Calculated properties

Task: estimate the r2SCAN result for hexagonal In1 Ir1 Zr1 [P-62m].
Answer: minimum iridium–indium bond distance d_min 2.71 Å and minimum zirconium–iridium bond distance d_min 2.90 Å

Q: What does HSE06 + SOC give for the In0.5Al0.5P–AlAs0.6875P0.1875Sb0.125 heterointerface, (110) orientation, at the in-plane lattice constant of GaAs?
A: The valence band offset Ev(In0.5Al0.5P) − Ev(AlAs0.6875P0.1875Sb0.125) is -0.425 eV, the theoretical band gap of In0.5Al0.5P is 2.168 eV and the theoretical band gap of AlAs0.6875P0.1875Sb0.125 is 1.666 eV.

Task: estimate the r2SCAN result for tetragonal Ag1 Al4 Ca2 Ga3 [P-4m2].
Answer: G 37.0 GPa, Young's modulus of elasticity 93.8 GPa, Poisson's ratio σ 0.27, density ρ 4.20 g cm⁻³, B 66.6 GPa and elastic anisotropy (universal index) 0.38

Task: estimate the r2SCAN+rVV10 result for triclinic C13H8BrN3O [P-1].
Answer: number of 2p electrons per carbon atom in filled states 2.6, occupied C 2p band center relative to the valence band maximum -5.04 eV, number of 1s electrons per hydrogen atom in filled states 0.7, occupied H 1s band center relative to the valence band maximum -6.42 eV, number of 2p electrons per oxygen atom in filled states 4.6 and occupied O 2p band center relative to the valence band maximum -3.40 eV